r2SCAN+D3 gives a-Ge–As–S (30 at.% Ge, 16 at.% As and 54 at.% S) (remark: a learned potential made the glass) a formation energy per atom of -0.189 eV per atom.
MACE-MPA-0 (machine-learned potential) gives orthorhombic HfSc$_2$Pt$_2$Ag$_3$ [Amm2] a bulk modulus B$_0$ of 87 GPa.
DFT (r2SCAN) gives tetragonal LaGdCu$_2$O$_2$Se$_2$ [P4mm] an electron effective mass in the ab plane of 0.32 m_0 and an electron mass parallel to the c-axis of 0.54 m_0.
DFT (r2SCAN) gives tetragonal Y$_2$Pd$_3$ZnGa$_4$ [P$\bar{4}$m2] a C$_{abs}$/V of a small sphere in water (400–700 nm) of 29 μm²/μm³ and a C$_{abs}$/V of a small sphere in water (700–1350 nm) of 4.2 μm²/μm³.
DFT (r2SCAN) gives tetragonal HfTi$_2$Nb [P4/mmm] an intraband plasma frequency of 3.60 eV, a √⟨v_F²⟩ of 3.19 ×10⁵ m/s, a product of electrical resistivity ρ and carrier mean free path λ of 13.1 ×10⁻¹⁶ Ω m², a smallest principal plasma frequency of 3.26 eV, a maximum plasma frequency of 3.75 eV and a best-axis ρλ of 11.7 ×10⁻¹⁶ Ω m².
DFT (r2SCAN) predicts that orthorhombic NbW$_3$Mo [Fmm2] (under 6 GPa pressure) has a maximum first-shell bond length around molybdenum of 2.741 Å and a change in cell volume of -2.035 %.
DFT (r2SCAN) predicts that trigonal Ba$_2$Mg$_{12}$Si$_7$ [P$\bar{3}$] has a bulk modulus B$_0$ of 53 GPa.
PET-OMAD-S (machine-learned potential) gives InGa2Al3P6 [P3m1] a formation energy per atom of -0.4 eV per atom.
DFT (PBEsol) gives tetragonal CrV$_2$ScN [P4/mmm] a formation energy per atom of -0.4 eV per atom.
r2SCAN+rVV10 predicts that the (2 1 1) face of cubic PdPtIn$_2$ [Fm$\bar{3}$m] has a vacuum work function of 4.5 eV.
DFT (r2SCAN) predicts that triclinic vanadia [P$\bar{1}$] has a highest polar LO phonon frequency of 1038 1/cm.
optB86b-vdW predicts that monoclinic NaBa$_2$Cu$_3$S$_5$ [C2/m] has a length of lattice vector a of 16.424 Å, a lattice constant b of 5.518 Å, a length of lattice vector c of 10.306 Å and a unit-cell angle β of 98.47 degrees.
r2SCAN+rVV10 gives monoclinic Ge$_2$SeS$_3$ [Cm] a pressure derivative of the highest mode frequency of 4.2 cm-1/GPa, a γ$_i$ of the highest-frequency mode of 0.11, a lowest Grüneisen parameter among modes from 50 cm-1 upward of -0.3 and an incompressibility of 11 GPa.
DFT (r2SCAN) predicts that the (1 4 1) face of orthorhombic Nb$_6$Si$_5$ [Ibam] has a surface energy per unit area of 2.2 J m-2.
DFT (r2SCAN) predicts that monoclinic BaSrSb$_4$ [Pm] (1/1 SL) has a density of 5.719 g cm⁻³, an average nearest-neighbor distance of 3.111 Å, a length of lattice vector a of 5.055 Å, a lattice constant b of 4.363 Å, a length of lattice vector c of 9.540 Å and an interaxial angle β in the conventional cell of 100.7 degrees.
DFT (r2SCAN) predicts that tetragonal HfNbCu [P4/nmm] has a density of 10.82 g cm⁻³, a decomposition energy (negative if stable) of 21 meV per atom, an E$_{coh}$ of 5.66 eV per atom and a N(E$_F$) of 0.77 per eV per atom.
DFT (r2SCAN) gives orthorhombic Ca$_2$ThS$_4$ [Cmmm] (-1.5% strain applied along the [001] axis) a frequency of the lowest Γ-point optical mode (negative values denote imaginary frequencies) of 62.22 1/cm, an average electronic part of the relative permittivity of 4.516 and a static refractive index n(0) averaged over directions of 2.125.
hybrid DFT (HSE06) gives hexagonal CsY$_2$InSe$_4$ [P$\bar{6}$m2] a theoretical E$_g$^dir of 2.63 eV and a theoretical band-gap energy (incl. SOC) of 1.80 eV.
G₀W₀@r2SCAN gives ZrMoAl [Amm2] an excited-electron lifetime at 2 eV from one-shot GW of 6.5 fs, a mean free path for inelastic scattering of 2 eV electrons at the G0W0 level of 1.13 nm, a mean free path for inelastic scattering of 5 eV electrons at the G0W0 level of 0.3 nm, an inelastic lifetime τ of 2 eV holes in the G0W0 approximation of 4.5 fs and a hot-hole inelastic mean free path λ$_h$ at 2 eV from one-shot GW of 0.7 nm.
r2SCAN with spin–orbit coupling gives tetragonal YCoNiSi$_2$ [I$\bar{4}$m2] a μ$_{orb}$ of Co (spins ∥ c) of 0.039 μB, a μ$_{orb}$ of Ni (spins ∥ c) of 0.015 μB and a Ni orbital moment for magnetization along the a axis of 0.005 μB.
DFT (r2SCAN) predicts that rhombohedral GaAl$_7$O$_{12}$ [R$\bar{3}$] (evaluated at temperature T = 600 K) has a Λ$_{median}$ of heat-carrying phonons of 33 nm, a median phonon group velocity (heat-carrying modes) of 5.7 km/s and a median phonon lifetime (heat-carrying modes) of 5.3 ps.
r2SCAN+rVV10 with HSE06 band edges predicts that the point defect Si$_{Al}$ in cubic In$_7$AlP$_8$ [F$\bar{4}$3m] (in the growth limit that most favours this defect) has a charge-state +1 formation energy (E$_F$ at the VB maximum) of -0.60 eV and a charge-state 0 formation energy (E$_F$ at the VB maximum) of 1.08 eV.
r2SCAN+rVV10 predicts that rhombohedral Cs$_4$LaAc$_3$Se$_8$ [R$\bar{3}$m] has an Ac 5f PDOS per atom integrated over occupied states of 0.4, an occupied Ac 5f band center relative to the valence band maximum of -1.79 eV, a Se 4p PDOS per atom integrated over occupied states of 4.8 and an occupied Se 4p band center relative to the valence band maximum of -0.87 eV.
DFT (r2SCAN) gives Ag6InSb [P-6m2] a formation energy per atom of 0.0 eV per atom.
DFT (r2SCAN) gives In2Al5P7 [I-4m2] a theoretical minimum vertical band gap of 1.758 eV.
DFT (r2SCAN) predicts that monoclinic Y$_6$GaAs$_2$Se$_3$ [C2/m] has a bulk modulus B$_0$ of 75 GPa.
optB88-vdW predicts that monoclinic Mo$_4$Rh$_8$Co$_3$Ni [Cm] has a density of electronic states g(E) within roughly 0.4 eV on either side of the Fermi level of 0.864 states/eV per atom, a spin polarization near E$_F$ of -2.81 % and a maximum atom-resolved spin moment of 0.670 μB.
DFT (r2SCAN) predicts that hexagonal iron monoboride [P$\bar{6}$m2] ((11$\bar{2}$0)-plane biaxial strain: +2.25%) has a frequency of the lowest Γ-point optical mode (negative values denote imaginary frequencies) of 531.2 1/cm.
r2SCAN shifted to the HSE06 gap predicts that La5O4(SeO3)2Cl3 [C2/m] has a refractive index at 589 nm at 28° to the c axis of 1.87, a b-axis refractive index at 589 nm of 1.93 and an index of refraction at 589 nm along a principal axis tilted 26° from a of 1.97.
DFT (r2SCAN) predicts that Sc3Rh3Ge2As [P-62m] has a bare Drude plasma energy of 3.64 eV, a minimum Drude plasma frequency over polarization directions of 1.71 eV, a position of the lowest plasmon resonance of 17.55 eV, a fraction of incident sunlight absorbed by an opaque specimen of 48 %, a light transmittance τ$_v$ of a 10 nm layer of 29 % and a hyperbolic bandwidth of 0.00 eV.
DFT (r2SCAN) predicts that Ti3NbC [C2/m] has a reflectance at a wavelength of 450 nm of 50 %, a reflectance at a wavelength of 550 nm of 54 %, a reflectance at a wavelength of 633 nm of 56 % and a reflectance at a wavelength of 650 nm of 56 %.
DFT (r2SCAN) gives the (1 0 0) face of tetragonal Zr$_3$Al$_2$ [P4$_2$/mnm] (half a plane of Zr termination above 2 Al) a shift of the outer Zr atoms toward the vacuum, relative to the slab midplane of -0.32 Å.